Calculated properties

- TaFe2Ni (P4/mmm): DFT (r2SCAN) imaginary part of the dielectric constant due to interband transitions at 3 eV 26, imaginary part of the dielectric constant due to interband transitions at 5 eV 11
- orthorhombic ordered LaSe0.5S0.5 (Pmmn): r2SCAN+rVV10 imaginary part of the dielectric constant due to interband transitions at 3 eV 2.0, imaginary part of the dielectric constant due to interband transitions at 5 eV 5.6
- La2Ni3ZnGe4 (P-4m2): DFT (r2SCAN) imaginary part of the dielectric constant due to interband transitions at 3 eV 13, imaginary part of the dielectric constant due to interband transitions at 5 eV 11
- monoclinic TaIr2 (C2/m): DFT (r2SCAN) imaginary part of the dielectric constant due to interband transitions at 0.5 eV 52, imaginary part of the dielectric constant due to interband transitions at 0.75 eV 40, imaginary part of the dielectric constant due to interband transitions at 1 eV 38, imaginary part of the dielectric constant due to interband transitions at 1.25 eV 30, imaginary part of the dielectric constant due to interband transitions at 1.5 eV 27, imaginary part of the dielectric constant due to interband transitions at 2 eV 30
- HfNbMo14 (Cmmm): DFT (r2SCAN) imaginary part of the dielectric constant due to interband transitions at 0.5 eV 54, imaginary part of the dielectric constant due to interband transitions at 0.75 eV 34, imaginary part of the dielectric constant due to interband transitions at 1 eV 34, imaginary part of the dielectric constant due to interband transitions at 1.25 eV 37, imaginary part of the dielectric constant due to interband transitions at 1.5 eV 34, imaginary part of the dielectric constant due to interband transitions at 2 eV 29
- monoclinic NiInZrTe3 (P21/m): r2SCAN+rVV10 imaginary part of the dielectric constant due to interband transitions at 0.5 eV 16, imaginary part of the dielectric constant due to interband transitions at 0.75 eV 11, imaginary part of the dielectric constant due to interband transitions at 1 eV 13, imaginary part of the dielectric constant due to interband transitions at 1.25 eV 15, imaginary part of the dielectric constant due to interband transitions at 1.5 eV 14, imaginary part of the dielectric constant due to interband transitions at 2 eV 13
- hexagonal CaZnSn (P63/mmc): DFT (r2SCAN) imaginary part of the dielectric constant due to interband transitions at 3 eV 9.8, imaginary part of the dielectric constant due to interband transitions at 5 eV 5.8
- Ba2Au6Si3 (P-62m): DFT (r2SCAN) imaginary part of the dielectric constant due to interband transitions at 3 eV 9.4, imaginary part of the dielectric constant due to interband transitions at 5 eV 5.8
- monoclinic La5Zn2In5 (C2/m): DFT (r2SCAN) imaginary part of the dielectric constant due to interband transitions at 3 eV 12, imaginary part of the dielectric constant due to interband transitions at 5 eV 6.2
- cubic Ni8RhTe8 (Fm-3m): DFT (r2SCAN) imaginary part of the dielectric constant due to interband transitions at 3 eV 8.2, imaginary part of the dielectric constant due to interband transitions at 5 eV 7.1
- orthorhombic BaPt2B (Ima2): DFT (r2SCAN) imaginary part of the dielectric constant due to interband transitions at 3 eV 9.0, imaginary part of the dielectric constant due to interband transitions at 5 eV 6.2
- orthorhombic SrHgAl (Imm2): DFT (r2SCAN) imaginary part of the dielectric constant due to interband transitions at 0.5 eV 13, imaginary part of the dielectric constant due to interband transitions at 0.75 eV 26, imaginary part of the dielectric constant due to interband transitions at 1 eV 41, imaginary part of the dielectric constant due to interband transitions at 1.25 eV 32, imaginary part of the dielectric constant due to interband transitions at 1.5 eV 18, imaginary part of the dielectric constant due to interband transitions at 2 eV 24
- tetragonal MgPt5Sb (P4/mmm): DFT (r2SCAN) imaginary part of the dielectric constant due to interband transitions at 0.5 eV 28, imaginary part of the dielectric constant due to interband transitions at 0.75 eV 26, imaginary part of the dielectric constant due to interband transitions at 1 eV 45, imaginary part of the dielectric constant due to interband transitions at 1.25 eV 53, imaginary part of the dielectric constant due to interband transitions at 1.5 eV 45, imaginary part of the dielectric constant due to interband transitions at 2 eV 34
- monoclinic Mg3PtGa3 (C2/m): DFT (r2SCAN) imaginary part of the dielectric constant due to interband transitions at 3 eV 15, imaginary part of the dielectric constant due to interband transitions at 5 eV 4.7
- cubic MgNiPdGa (F-43m): DFT (r2SCAN) imaginary part of the dielectric constant due to interband transitions at 0.5 eV 15, imaginary part of the dielectric constant due to interband transitions at 0.75 eV 5.7, imaginary part of the dielectric constant due to interband transitions at 1 eV 5.0, imaginary part of the dielectric constant due to interband transitions at 1.25 eV 6.9, imaginary part of the dielectric constant due to interband transitions at 1.5 eV 8.3, imaginary part of the dielectric constant due to interband transitions at 2 eV 8.4
- monoclinic AgPbBr4 (P21/c): r2SCAN+rVV10 imaginary part of the dielectric constant due to interband transitions at 0.5 eV 5.6, imaginary part of the dielectric constant due to interband transitions at 0.75 eV 6.7, imaginary part of the dielectric constant due to interband transitions at 1 eV 5.2, imaginary part of the dielectric constant due to interband transitions at 1.25 eV 4.9, imaginary part of the dielectric constant due to interband transitions at 1.5 eV 3.0, imaginary part of the dielectric constant due to interband transitions at 2 eV 1.8
- CaLa2Rh4As3 (P-4m2): DFT (r2SCAN) imaginary part of the dielectric constant due to interband transitions at 3 eV 16, imaginary part of the dielectric constant due to interband transitions at 5 eV 7.9
- tetragonal Pt12Cu3Ga (P4/mmm): DFT (r2SCAN) imaginary part of the dielectric constant due to interband transitions at 0.5 eV 141, imaginary part of the dielectric constant due to interband transitions at 0.75 eV 90, imaginary part of the dielectric constant due to interband transitions at 1 eV 69, imaginary part of the dielectric constant due to interband transitions at 1.25 eV 38, imaginary part of the dielectric constant due to interband transitions at 1.5 eV 30, imaginary part of the dielectric constant due to interband transitions at 2 eV 21
- SrAg2ZnAl (Imm2): DFT (r2SCAN) imaginary part of the dielectric constant due to interband transitions at 3 eV 4.3, imaginary part of the dielectric constant due to interband transitions at 5 eV 4.3
- LaMgPd4Sn2 (R-3m): DFT (r2SCAN) imaginary part of the dielectric constant due to interband transitions at 0.5 eV 62, imaginary part of the dielectric constant due to interband transitions at 0.75 eV 33, imaginary part of the dielectric constant due to interband transitions at 1 eV 28, imaginary part of the dielectric constant due to interband transitions at 1.25 eV 19, imaginary part of the dielectric constant due to interband transitions at 1.5 eV 10, imaginary part of the dielectric constant due to interband transitions at 2 eV 6.9
- monoclinic SrPt2GaSn (P21/m): DFT (r2SCAN) imaginary part of the dielectric constant due to interband transitions at 0.5 eV 66, imaginary part of the dielectric constant due to interband transitions at 0.75 eV 52, imaginary part of the dielectric constant due to interband transitions at 1 eV 32, imaginary part of the dielectric constant due to interband transitions at 1.25 eV 26, imaginary part of the dielectric constant due to interband transitions at 1.5 eV 21, imaginary part of the dielectric constant due to interband transitions at 2 eV 15
- orthorhombic Sr3Pd2Au2Ge4 (Immm): DFT (r2SCAN) imaginary part of the dielectric constant due to interband transitions at 3 eV 7.6, imaginary part of the dielectric constant due to interband transitions at 5 eV 7.0
- orthorhombic HoPdGa (Pnma): DFT (r2SCAN) imaginary part of the dielectric constant due to interband transitions at 3 eV 9.0, imaginary part of the dielectric constant due to interband transitions at 5 eV 7.7
- tetragonal Sc2RuAl4Ge2 (I4/mmm): DFT (r2SCAN) imaginary part of the dielectric constant due to interband transitions at 0.5 eV 40, imaginary part of the dielectric constant due to interband transitions at 0.75 eV 26, imaginary part of the dielectric constant due to interband transitions at 1 eV 26, imaginary part of the dielectric constant due to interband transitions at 1.25 eV 18, imaginary part of the dielectric constant due to interband transitions at 1.5 eV 17, imaginary part of the dielectric constant due to interband transitions at 2 eV 15
- hexagonal URhAl (P-62m): DFT (r2SCAN) imaginary part of the dielectric constant due to interband transitions at 3 eV 16, imaginary part of the dielectric constant due to interband transitions at 5 eV 11
- orthorhombic VIr5 (Cmmm): DFT (r2SCAN) imaginary part of the dielectric constant due to interband transitions at 3 eV 25, imaginary part of the dielectric constant due to interband transitions at 5 eV 9.0
- trigonal ZrFe2P2 (P-3m1): DFT (r2SCAN) imaginary part of the dielectric constant due to interband transitions at 3 eV 14, imaginary part of the dielectric constant due to interband transitions at 5 eV 9.8
- monoclinic La8NiRh2C (P2/m): DFT (r2SCAN) imaginary part of the dielectric constant due to interband transitions at 3 eV 12, imaginary part of the dielectric constant due to interband transitions at 5 eV 5.4
- monoclinic CaLaRhGe2 (C2/m): DFT (r2SCAN) imaginary part of the dielectric constant due to interband transitions at 0.5 eV 40, imaginary part of the dielectric constant due to interband transitions at 0.75 eV 32, imaginary part of the dielectric constant due to interband transitions at 1 eV 24, imaginary part of the dielectric constant due to interband transitions at 1.25 eV 18, imaginary part of the dielectric constant due to interband transitions at 1.5 eV 18, imaginary part of the dielectric constant due to interband transitions at 2 eV 14
- MgAg2Sn (P4/mmm): DFT (r2SCAN) imaginary part of the dielectric constant due to interband transitions at 0.5 eV 63, imaginary part of the dielectric constant due to interband transitions at 0.75 eV 35, imaginary part of the dielectric constant due to interband transitions at 1 eV 25, imaginary part of the dielectric constant due to interband transitions at 1.25 eV 16, imaginary part of the dielectric constant due to interband transitions at 1.5 eV 14, imaginary part of the dielectric constant due to interband transitions at 2 eV 31
- orthorhombic YIr (Pnma): DFT (r2SCAN) imaginary part of the dielectric constant due to interband transitions at 0.5 eV 49, imaginary part of the dielectric constant due to interband transitions at 0.75 eV 50, imaginary part of the dielectric constant due to interband transitions at 1 eV 40, imaginary part of the dielectric constant due to interband transitions at 1.25 eV 36, imaginary part of the dielectric constant due to interband transitions at 1.5 eV 30, imaginary part of the dielectric constant due to interband transitions at 2 eV 27
- orthorhombic La5CoZn2 (Pbam): DFT (r2SCAN) imaginary part of the dielectric constant due to interband transitions at 3 eV 10, imaginary part of the dielectric constant due to interband transitions at 5 eV 5.0